HSE06+D3 predicts that galena (PbS) (Fm-3m) has a unit cell volume (Z = 4) of 202.2 Å³.

PET-OMat-S (machine-learned potential) gives Pt6Si2Ge (P-6) a unit cell volume (9 atoms) of 136.7 Å³.